Formula & Space group & Case & Method & Remark & Result \\
\hline
AlVO4 (aluminum orthovanadate) & I-4, tetragonal & hole transport & r2SCAN with spin–orbit coupling & - & maximum PF/τ at 300 K 36 ×10¹⁰ W/(m K² s); maximum PF/τ at 600 K 57 ×10¹⁰ W/(m K² s); maximum PF/τ at 900 K 66 ×10¹⁰ W/(m K² s) \\
cubic antiperovskite Ba3SnO & - & hole transport & HSE06 with spin–orbit coupling & - & maximum PF/τ at 300 K 5.7 ×10¹⁰ W/(m K² s); maximum PF/τ at 600 K 16 ×10¹⁰ W/(m K² s); maximum PF/τ at 900 K 34 ×10¹⁰ W/(m K² s) \\
ABW-type RbAlSiO4 & - & hole transport & HSE06 with spin–orbit coupling & - & maximum PF/τ at 300 K 10 ×10¹⁰ W/(m K² s); maximum PF/τ at 600 K 16 ×10¹⁰ W/(m K² s); maximum PF/τ at 900 K 18 ×10¹⁰ W/(m K² s) \\
ABW-type CsAlSiO4 & - & n-type carriers & r2SCAN with spin–orbit coupling & - & maximum PF/τ at 300 K 2.7 ×10¹⁰ W/(m K² s); maximum PF/τ at 600 K 7.5 ×10¹⁰ W/(m K² s); maximum PF/τ at 900 K 14 ×10¹⁰ W/(m K² s) \\
Zr2N2Se & P63/mmc, hexagonal & hole transport & r2SCAN with spin–orbit coupling & The undoped crystal's own electrons and holes change the coefficient by 10 μV/K or more up to 10¹⁸ per cm³ at 600 K and up to 10¹⁹ at 900 K, and the second set's often at heavier doping and lower temperature too. Those values hang on the gap, and on giving electrons and holes the same relaxation time. r2SCAN usually makes a gap too narrow & peak τ-scaled power factor σS²/τ at 300 K under the constraint abs(S) ≥ 100 μV K⁻¹ 4.3 ×10¹⁰ W/(m K² s) \\
MgBe2S3 & Cc, monoclinic & hole transport & HSE06 with spin–orbit coupling & - & peak τ-scaled power factor σS²/τ at 300 K under the constraint abs(S) ≥ 100 μV K⁻¹ 15 ×10¹⁰ W/(m K² s) \\
Ba3SeS2 & Immm & holes & HSE06 with spin–orbit coupling & - & maximum PF/τ at 300 K 22 ×10¹⁰ W/(m K² s); maximum PF/τ at 600 K 48 ×10¹⁰ W/(m K² s); maximum PF/τ at 900 K 65 ×10¹⁰ W/(m K² s) \\
Sr3Co(CN)3 & P63/m, hexagonal & n-type carriers & HSE06 with spin–orbit coupling & - & maximum PF/τ at 300 K 3.8 ×10¹⁰ W/(m K² s); maximum PF/τ at 600 K 11 ×10¹⁰ W/(m K² s); maximum PF/τ at 900 K 19 ×10¹⁰ W/(m K² s) \\
InAlSnF6 & Cm, monoclinic & n-type carriers & r2SCAN with spin–orbit coupling & - & maximum PF/τ at 300 K 9.2 ×10¹⁰ W/(m K² s); maximum PF/τ at 600 K 28 ×10¹⁰ W/(m K² s); maximum PF/τ at 900 K 44 ×10¹⁰ W/(m K² s) \\
InF3 (indium(III) fluoride) & Pm-3m, cubic & n-type carriers & r2SCAN with spin–orbit coupling & - & maximum PF/τ at 300 K 2.8 ×10¹⁰ W/(m K² s); maximum PF/τ at 600 K 7.7 ×10¹⁰ W/(m K² s); maximum PF/τ at 900 K 14 ×10¹⁰ W/(m K² s) \\
K2Zn(NH2)4 (potassium amidozincate) & P-1, triclinic & n-type carriers & r2SCAN with spin–orbit coupling & - & maximum PF/τ at 300 K 2.8 ×10¹⁰ W/(m K² s); maximum PF/τ at 600 K 7.6 ×10¹⁰ W/(m K² s); maximum PF/τ at 900 K 14 ×10¹⁰ W/(m K² s) \\
Ca2GeO4 (dicalcium germanate) & Fddd, orthorhombic & hole transport & r2SCAN with spin–orbit coupling & - & maximum PF/τ at 300 K 15 ×10¹⁰ W/(m K² s); maximum PF/τ at 600 K 22 ×10¹⁰ W/(m K² s); maximum PF/τ at 900 K 24 ×10¹⁰ W/(m K² s) \\
triclinic La2W2O9 & - & hole transport & r2SCAN with spin–orbit coupling & - & maximum PF/τ at 300 K 6.5 ×10¹⁰ W/(m K² s); maximum PF/τ at 600 K 7.7 ×10¹⁰ W/(m K² s); maximum PF/τ at 900 K 7.8 ×10¹⁰ W/(m K² s) \\
RbNaLi6Si2O8 & C2/m, monoclinic & hole transport & HSE06 with spin–orbit coupling & The holes are so heavy that they may hop rather than move in bands, which the calculation assumes & maximum PF/τ at 300 K 6.6 ×10¹⁰ W/(m K² s); maximum PF/τ at 600 K 7.9 ×10¹⁰ W/(m K² s); maximum PF/τ at 900 K 8.4 ×10¹⁰ W/(m K² s) \\
K2UO4 (potassium monouranate) & I4/mmm, tetragonal & hole transport & r2SCAN with spin–orbit coupling & - & maximum PF/τ at 300 K 8.5 ×10¹⁰ W/(m K² s); maximum PF/τ at 600 K 23 ×10¹⁰ W/(m K² s); maximum PF/τ at 900 K 37 ×10¹⁰ W/(m K² s) \\
SrSnSi3O9 & P-6c2, hexagonal & hole transport & HSE06 with spin–orbit coupling & - & maximum PF/τ at 300 K 12 ×10¹⁰ W/(m K² s); maximum PF/τ at 600 K 18 ×10¹⁰ W/(m K² s); maximum PF/τ at 900 K 21 ×10¹⁰ W/(m K² s) \\
ZnBeGe2N4 & I-4 & electrons & HSE06 with spin–orbit coupling & - & maximum PF/τ at 300 K 2.1 ×10¹⁰ W/(m K² s); maximum PF/τ at 600 K 5.9 ×10¹⁰ W/(m K² s); maximum PF/τ at 900 K 11 ×10¹⁰ W/(m K² s) \\
ScSeS & C2/m, monoclinic & hole transport & r2SCAN with spin–orbit coupling & The undoped crystal's own electrons and holes change the coefficient by 10 μV/K or more up to 10¹⁹ per cm³ at 600 K and up to 10²⁰ at 900 K, and the second set's often at heavier doping and lower temperature too. Those values hang on the gap, and on giving electrons and holes the same relaxation time. r2SCAN usually makes a gap too narrow. HSE06 gives these bands a gap of 0.89 eV & peak τ-scaled power factor σS²/τ at 300 K under the constraint abs(S) ≥ 100 μV K⁻¹ 23 ×10¹⁰ W/(m K² s) \\
SrCaS6 & C2, monoclinic & n-type carriers & HSE06 with spin–orbit coupling & - & maximum PF/τ at 300 K 8.5 ×10¹⁰ W/(m K² s); maximum PF/τ at 600 K 26 ×10¹⁰ W/(m K² s); maximum PF/τ at 900 K 39 ×10¹⁰ W/(m K² s) \\
NaBaBi & P-62m, hexagonal & hole transport & r2SCAN with spin–orbit coupling & The undoped crystal's own electrons and holes change the coefficient by 10 μV/K or more up to 10¹⁸ per cm³ at 600 K and up to 10¹⁹ at 900 K, and the second set's often at heavier doping and lower temperature too. Those values, of which some even have their sign reversed, hang on the gap, and on giving electrons and holes the same relaxation time. r2SCAN usually makes a gap too narrow. HSE06 gives these bands a gap of 0.47 eV & maximum PF/τ at 300 K 4.9 ×10¹⁰ W/(m K² s); maximum PF/τ at 600 K 11 ×10¹⁰ W/(m K² s); maximum PF/τ at 900 K 17 ×10¹⁰ W/(m K² s) \\
SrBr2·H2O & Pnma & electrons & r2SCAN with spin–orbit coupling & - & peak τ-scaled power factor σS²/τ at 300 K under the constraint abs(S) ≥ 100 μV K⁻¹ 2.4 ×10¹⁰ W/(m K² s); peak τ-scaled power factor σS²/τ at 600 K under the constraint abs(S) ≥ 100 μV K⁻¹ 6.6 ×10¹⁰ W/(m K² s); peak τ-scaled power factor σS²/τ at 900 K under the constraint abs(S) ≥ 100 μV K⁻¹ 16 ×10¹⁰ W/(m K² s) \\
Ag2ZnSiTe4 & I-42m, tetragonal & n-type carriers & r2SCAN with spin–orbit coupling & The undoped crystal's own electrons and holes change the coefficient by 10 μV/K or more up to 10¹⁸ per cm³ at 600 K and up to 10¹⁹ at 900 K, and the second set's often at heavier doping and lower temperature too. Those values hang on the gap, and on giving electrons and holes the same relaxation time. r2SCAN usually makes a gap too narrow. HSE06 gives these bands a gap of 0.75 eV & maximum PF/τ at 300 K 4.5 ×10¹⁰ W/(m K² s); maximum PF/τ at 600 K 17 ×10¹⁰ W/(m K² s); maximum PF/τ at 900 K 32 ×10¹⁰ W/(m K² s) \\
Hf2N2S & Immm & electrons & r2SCAN with spin–orbit coupling & - & peak τ-scaled power factor σS²/τ at 300 K under the constraint abs(S) ≥ 100 μV K⁻¹ 9.5 ×10¹⁰ W/(m K² s) \\
Ag2SiS3 & Cc, monoclinic & n-type carriers & HSE06 with spin–orbit coupling & - & maximum PF/τ at 300 K 2.0 ×10¹⁰ W/(m K² s); maximum PF/τ at 600 K 5.4 ×10¹⁰ W/(m K² s); maximum PF/τ at 900 K 9.5 ×10¹⁰ W/(m K² s) \\
GeS (germanium(II) sulfide) & P21/m, monoclinic & n-type carriers & HSE06 with spin–orbit coupling & - & maximum PF/τ at 300 K 2.8 ×10¹⁰ W/(m K² s); maximum PF/τ at 600 K 7.7 ×10¹⁰ W/(m K² s); maximum PF/τ at 900 K 19 ×10¹⁰ W/(m K² s) \\
InGaAlSb3 & Imm2, orthorhombic & hole transport & r2SCAN with spin–orbit coupling & The undoped crystal's own electrons and holes change the coefficient by 10 μV/K or more up to 10¹⁸ per cm³ at 600 K and up to 10¹⁹ at 900 K, and the second set's often at heavier doping and lower temperature too. Those values, of which some even have their sign reversed, hang on the gap, and on giving electrons and holes the same relaxation time. r2SCAN usually makes a gap too narrow. HSE06 gives these bands a gap of 0.72 eV & maximum PF/τ at 300 K 4.5 ×10¹⁰ W/(m K² s); maximum PF/τ at 600 K 14 ×10¹⁰ W/(m K² s); maximum PF/τ at 900 K 28 ×10¹⁰ W/(m K² s) \\
InBF4 (indium(I) tetrafluoroborate) & Pnma, orthorhombic & n-type carriers & r2SCAN with spin–orbit coupling & - & maximum PF/τ at 300 K 7.6 ×10¹⁰ W/(m K² s); maximum PF/τ at 600 K 23 ×10¹⁰ W/(m K² s); maximum PF/τ at 900 K 38 ×10¹⁰ W/(m K² s) \\
monoclinic silicon monoarsenide & - & hole transport & HSE06 with spin–orbit coupling & - & maximum PF/τ at 300 K 9.8 ×10¹⁰ W/(m K² s); maximum PF/τ at 600 K 17 ×10¹⁰ W/(m K² s); maximum PF/τ at 900 K 23 ×10¹⁰ W/(m K² s) \\
BaHgSn & P63/mmc & electrons & r2SCAN with spin–orbit coupling & The undoped crystal's own electrons and holes change the coefficient by 10 μV/K or more up to 10²⁰ per cm³ at 300 K, up to 10²⁰ at 600 K and up to 10²¹ at 900 K, and the second set's often at heavier doping and lower temperature too. Those values hang on the overlap, and on giving electrons and holes the same relaxation time. r2SCAN can close a real gap & maximum PF/τ at 300 K 15 ×10¹⁰ W/(m K² s); maximum PF/τ at 600 K 43 ×10¹⁰ W/(m K² s); maximum PF/τ at 900 K 64 ×10¹⁰ W/(m K² s) \\
ZrP2 (zirconium diphosphide) & Pnma, orthorhombic & n-type carriers & HSE06 with spin–orbit coupling & - & maximum PF/τ at 600 K 0.85 ×10¹⁰ W/(m K² s); maximum PF/τ at 900 K 4.3 ×10¹⁰ W/(m K² s) \\
Rb4H4Te2O10·10H2O & P-1, triclinic & hole transport & r2SCAN with spin–orbit coupling & The holes are so heavy that they may hop rather than move in bands, which the calculation assumes & maximum PF/τ at 300 K 0.86 ×10¹⁰ W/(m K² s); maximum PF/τ at 600 K 1.1 ×10¹⁰ W/(m K² s); maximum PF/τ at 900 K 1.3 ×10¹⁰ W/(m K² s) \\
Bi2TiO5 & Pnma, orthorhombic & hole transport & HSE06 with spin–orbit coupling & - & maximum PF/τ at 300 K 12 ×10¹⁰ W/(m K² s); maximum PF/τ at 600 K 28 ×10¹⁰ W/(m K² s); maximum PF/τ at 900 K 40 ×10¹⁰ W/(m K² s) \\